First-principles data

| compound | space group | functional | wavelength at the reflectance minimum [nm] | reflectivity at the dip [%] |
|---|---|---|---|---|
| MgHfCuIn | P4mm | DFT-r2SCAN | 700 | 51 |
| TiMnPt₆ | #123 | DFT-r2SCAN | 420 | 61 |
| Y₂PdAu | #123 | DFT-r2SCAN | 400 | 20 |
| LaAlSi₂ | #164 | DFT-r2SCAN | 540 | 43 |